Simulation summary

## layered LiCoO2 (R-3m)
r2SCAN results
cell volume (hexagonal axes, Z = 3): 95.28 Å³

## monoclinic GaNbO3 (C2/m)
HSE06 results
cell volume (40 atoms): 698.4 Å³

## tetragonal Ti4AgAl5 (P4/mmm)
PBEsol results
volume of the conventional unit cell (10 atoms): 158.0 Å³

## tetragonal Hf5ScRu4Ni2 (I4/mmm)
MACE-MPA-0 (machine-learned potential) results
volume of the unit cell: 400.2 Å³
number of atoms in the cell: 24

## rhombohedral Na3Fe3PtO8 (R-3m)
PBE results
remark: not the ground state; doubtful: the cells may be in different spin or electronic states, so their differences needn't come from the stated change
cell volume (hexagonal axes, Z = 3): 533.2 Å³

## trigonal MoReGaC (P-3m1)
HSE06 results
unit cell volume (8 atoms): 104.4 Å³

## orthorhombic HfZr3O8 (Pmmm)
PBE results
unit cell volume: 132.7 Å³
number of formula units Z: 1
volume per atom: 11.06 Å³

## Li2MgI4 (Cmmm)
r2SCAN+D3(BJ) results
volume of the conventional unit cell (Z = 2): 418.4 Å³

## Na2H2S (C2/c)
r2SCAN results
unit cell volume (20 atoms): 291.7 Å³

## orthorhombic GaAl2As2Sb (Imm2)
r2SCAN results
volume of the conventional unit cell: 297.8 Å³
number of formula units Z: 2

## cubic MgTi3N (Pm-3m)
PBE results
unit cell volume: 73.70 Å³
number of formula units Z: 1
volume per atom: 14.74 Å³

## orthorhombic LaInO3 (Pnma)
MACE-MPA-0 (machine-learned potential) results
unit cell volume (20 atoms): 288.1 Å³

## rhombohedral Hg7Se6Te (R3m)
SevenNet-0+D3(BJ) (machine-learned potential) results
cell volume (hexagonal axes, 42 atoms): 1275 Å³

## monoclinic FeNi5 (C2/m)
r2SCAN results
volume of the conventional unit cell (Z = 2): 128.6 Å³

## Cs3CuS (P63/mmc)
PBEsol results
conventional cell volume: 505.2 Å³
number of formula units Z: 2

## Ag4ZnS3 (P-1)
r2SCAN+rVV10 results
conventional cell volume (Z = 2): 314.6 Å³